Simulation summary

| compound | symmetry | theory | remark | result | experiment |
|---|---|---|---|---|---|
| LiY | Cmcm | r²SCAN | the magnetic order is undecided | max. atomic moment 0.43 μB; net magnetization 0.15 T; Fermi-level spin polarization magnitude 4 %; energy by which FM order is favored over the best competing order 1 meV per magnetic atom | - |
| MnCoSi₂ | P2₁ | r²SCAN | - | max. atomic moment 1.79 μB; net magnetization 0.54 T; Fermi-level spin polarization magnitude 68 %; energy by which FM order is favored over the best competing order 17 meV per magnetic atom | - |
| L12 CrPt₃ | - | r²SCAN | the magnetic order is undecided | max. atomic moment 3.14 μB; net magnetization 0.00 T; Fermi-level spin polarization magnitude 0.00 %; energy by which FM order is favored over the best competing order -3 meV per magnetic atom | ordered moment = 2.22 μB (for Cr, 300 K, ordered alloy), saturation moment per atom = 0.545 μB (Cu3Au type, 0 K, ordered state) |
| Ti₁₅MnC₁₀ | R3m | r²SCAN | - | max. atomic moment 2.91 μB; net magnetization 0.00 T; Fermi-level spin polarization magnitude 0.00 %; energy by which FM order is favored over the best competing order -7 meV per magnetic atom | - |
| MgMnF₆ | R3̄ | r²SCAN | the magnetic order is undecided | max. atomic moment 2.42 μB; net magnetization 0.37 T; energy by which FM order is favored over the best competing order 0.0 meV per magnetic atom | - |
| perovskite neodymium chromite | - | r²SCAN+U | 4f moments left out | max. atomic moment 2.38 μB; net magnetization 0.00 T; energy by which FM order is favored over the best competing order -46 meV per magnetic atom | ordered moment = 2.55 μB (for Cr, 4.2 K) |
| cubic Laves phase ZrCo₂ | - | r²SCAN | - | max. atomic moment 1.39 μB; net magnetization 0.56 T; Fermi-level spin polarization magnitude 33 %; energy by which FM order is favored over the best competing order 47 meV per magnetic atom | - |
| TiOF (titanium(III) oxyfluoride) | P4/mmm | r²SCAN+rVV10 | the magnetic order is undecided | max. atomic moment 0.20 μB; net magnetization 0.00 T; Fermi-level spin polarization magnitude 0.00 %; energy by which FM order is favored over the best competing order -1 meV per magnetic atom | - |
| Zr₄Fe₂N | Fd3̄m | r²SCAN | - | max. atomic moment 2.45 μB; net magnetization 0.00 T; Fermi-level spin polarization magnitude 0.00 %; energy by which FM order is favored over the best competing order -38 meV per magnetic atom | - |
| Mn₂CoPo₃ | P6₃/mmc | r²SCAN | - | max. atomic moment 4.40 μB; net magnetization 0.85 T; Fermi-level spin polarization magnitude 96 %; energy by which FM order is favored over the best competing order 22 meV per magnetic atom | - |
| IrMoO₅ | P1̄ | r²SCAN+rVV10 | - | max. atomic moment 0.40 μB; net magnetization 0.15 T; Fermi-level spin polarization magnitude 68 %; energy by which FM order is favored over the best competing order 7 meV per magnetic atom | - |
| MgMnTeO6 | P-31c | HSE | - | max. atomic moment 2.58 μB; net magnetization 0.00 T; energy by which FM order is favored over the best competing order -3 meV per magnetic atom | - |
| MgCoC | P3m1 | r²SCAN | the magnetic order is undecided | max. atomic moment 1.92 μB; net magnetization 0.45 T; Fermi-level spin polarization magnitude 53 %; energy by which FM order is favored over the best competing order 0.0 meV per magnetic atom | - |
| LiNiBO₃ (lithium nickel borate) | P6̄ | r²SCAN+U | the magnetic order is undecided | max. atomic moment 1.67 μB; net magnetization 0.14 T; energy by which FM order is favored over the best competing order -5 meV per magnetic atom | - |
| Hf2TiO5 | Pca21 | r²SCAN+U | - | max. atomic moment 0.74 μB; net magnetization 0.00 T; energy by which FM order is favored over the best competing order -27 meV per magnetic atom | - |
| In₂CrO₃ | C2/m | r²SCAN+U | - | max. atomic moment 2.45 μB; net magnetization 0.00 T; energy by which FM order is favored over the best competing order -13 meV per magnetic atom | - |
| Bi₂Mn₂O₇ | Fd3̄m | r²SCAN+U | - | max. atomic moment 2.69 μB; net magnetization 0.00 T; energy by which FM order is favored over the best competing order -6 meV per magnetic atom | - |
| Cu2Mg3O5 | C2 | r²SCAN+U | - | max. atomic moment 0.66 μB; net magnetization 0.00 T; energy by which FM order is favored over the best competing order -22 meV per magnetic atom | - |
| NiGaSbS4 | Pmc21 | r²SCAN+rVV10 | - | max. atomic moment 1.42 μB; net magnetization 0.00 T; energy by which FM order is favored over the best competing order -8.7 meV per magnetic atom | - |
| Ba₄IrO₇ | C2 | r²SCAN | - | max. atomic moment 1.14 μB; net magnetization 0.00 T; energy by which FM order is favored over the best competing order -10 meV per magnetic atom | - |
| Nb₂MnB₂ | P4/mbm | r²SCAN | - | max. atomic moment 2.33 μB; net magnetization 0.00 T; Fermi-level spin polarization magnitude 0.00 %; energy by which FM order is favored over the best competing order -14 meV per magnetic atom | - |
| Sr2Co(BO3)2 | C2/m | r²SCAN+U | - | max. atomic moment 2.63 μB; net magnetization 0.00 T; energy by which FM order is favored over the best competing order -6 meV per magnetic atom | - |
| CoWO₃(BO₃) | P1̄ | r²SCAN+U | - | max. atomic moment 3.02 μB; net magnetization 0.00 T; energy by which FM order is favored over the best competing order -24 meV per magnetic atom | - |
| CoGaSn2Sb3 | P1 | r²SCAN+rVV10 | the magnetic order is undecided | max. atomic moment 0.77 μB; net magnetization 0.00 T; Fermi-level spin polarization magnitude 12 % | - |